HgCd2 in I4/mmm, #139 / r²SCAN / theoretical density 10.32 g/cm3 / formation energy with respect to competing phases -2 meV atom⁻¹ / cohesive energy Ec 0.87 eV atom⁻¹ / density of states at the Fermi energy 0.28 per eV per atom
LiTlS in P4/nmm, #129 / r²SCAN / theoretical density 6.07 g/cm3 / formation energy with respect to competing phases 37 meV atom⁻¹ / cohesive energy Ec 3.14 eV atom⁻¹
Pd2Cu5Al in P4/mmm, #123 / r²SCAN / theoretical density 9.22 g/cm3 / formation energy with respect to competing phases 36 meV atom⁻¹ / cohesive energy Ec 4.19 eV atom⁻¹ / density of states at the Fermi energy 0.31 per eV per atom
Cd3MgSeTe3 in R3m, #160 / r²SCAN / theoretical density 5.159 g/cm3 / average nearest-neighbor distance 2.741 Å / lattice parameter along the a axis 4.549 Å / c 44.36 Å / mean bond length between the Mg site and its 4 nearest neighbours 2.733 Å
CrF4 (chromium tetrafluoride) in C2/c, #15 / r²SCAN+U+rVV10 / theoretical density 3.64 g/cm3; vs measured: CrF4 (amorphous): density 2.89 g/cm³
glassy titanium tantalum lutetium oxide (Ta/(Ti+Ta+Lu) = 0.37, Lu/(Ti+Ta+Lu) = 0.07) / r²SCAN+rVV10 (remark: a learned potential made the glass) / mass per unit volume 5.92 g/cm3
Ge2ON2 in C2/m, #12 / r²SCAN / theoretical density 6.13 g/cm3 / formation energy with respect to competing phases 112 meV atom⁻¹ / cohesive energy Ec 4.58 eV atom⁻¹
Ta3Al3C in Fd-3m, #227 / r²SCAN / theoretical density 10.45 g/cm3 / formation energy with respect to competing phases 49 meV atom⁻¹ / cohesive energy Ec 6.50 eV atom⁻¹ / density of states at the Fermi energy 0.39 per eV per atom
Ca4Bi4UO13 in P4/m, #83 / r²SCAN+rVV10 / theoretical density 5.53 g/cm3 / formation energy with respect to competing phases 174 meV atom⁻¹ / cohesive energy Ec 5.14 eV atom⁻¹
PrNi4Ga in Cmmm, #65 / r²SCAN / theoretical density 8.55 g/cm3 / formation energy with respect to competing phases -37 meV atom⁻¹ / density of states at the Fermi energy 0.41 per eV per atom
Ca3ScAlSb4 in Cc / r²SCAN / theoretical density 4.26 g/cm3 / formation energy with respect to competing phases 61 meV atom⁻¹ / cohesive energy Ec 3.66 eV atom⁻¹
Ca2Pt3CuAs4 in P-4m2, #115 / r²SCAN / theoretical density 9.02 g/cm3